Computed values

[r2SCAN + spin-orbit coupling] stannite Cu2ZnSiS4 (I-42m): ratio of electrical conductivity to relaxation time at 900 K without doping = 0.00028 ×10¹⁸ per Ω m s